According to DFT-r2SCAN, CeHf3O8 (space group P1) (remark: signs depend on the cell's orientation) has a piezoelectric modulus d11 of -0.5 pC/N, a piezoelectric modulus d12 of -0.7 pC/N, a piezoelectric modulus d13 of 3.2 pC/N, a piezoelectric modulus d14 of 4.3 pC/N, a piezoelectric modulus d15 of 3.6 pC/N and a piezoelectric modulus d16 of 7.0 pC/N. At the r2SCAN+rVV10 and r2SCAN level, BiMg2BaSb (space group P3m1) (remark: signs depend on the cell's orientation) shows a piezoelectric modulus d15 of 0.3 pC/N, a piezoelectric modulus d22 of 0.1 pC/N, a piezoelectric modulus d31 of -0.1 pC/N and a piezoelectric modulus d33 of 0.0 pC/N. At the DFT-r2SCAN level, RhPSe (space group P213) (remark: signs depend on the cell's orientation) shows a piezoelectric modulus d14 of 1.8 pC/N. At the DFT-r2SCAN level, Cu2Y2O2TeSe (space group P4mm) (remark: signs depend on the cell's orientation) shows a piezoelectric modulus d15 of 6.9 pC/N, a piezoelectric modulus d31 of -0.4 pC/N and a piezoelectric modulus d33 of 2.2 pC/N. At the DFT-r2SCAN level, WMg2CaN4 (space group Pmn21) (remark: signs depend on the cell's orientation) shows a piezoelectric modulus d15 of 1.5 pC/N, a piezoelectric modulus d24 of 7.8 pC/N, a piezoelectric modulus d31 of 8.5 pC/N, a piezoelectric modulus d32 of 2.8 pC/N and a piezoelectric modulus d33 of -15.0 pC/N. According to r2SCAN+rVV10 and r2SCAN, C5H8LiNO4 (space group P1) (remark: signs depend on the cell's orientation) has a piezoelectric modulus d21 of -4.6 pC/N, a piezoelectric modulus d22 of 7.1 pC/N, a piezoelectric modulus d23 of -0.3 pC/N, a piezoelectric modulus d24 of -5.1 pC/N, a piezoelectric modulus d25 of -1.0 pC/N and a piezoelectric modulus d26 of 1.9 pC/N. At the DFT-r2SCAN level, Ag2In2GeS6 (space group Cc) (remark: signs depend on the cell's orientation) shows a piezoelectric modulus d31 of 0.1 pC/N, a piezoelectric modulus d32 of 5.3 pC/N, a piezoelectric modulus d33 of -8.5 pC/N and a piezoelectric modulus d35 of -7.6 pC/N. At the DFT-r2SCAN level, Dy4Ba3O9 (space group R32) (remark: signs depend on the cell's orientation) shows a piezoelectric modulus d11 of 0.2 pC/N and a piezoelectric modulus d14 of -4.5 pC/N.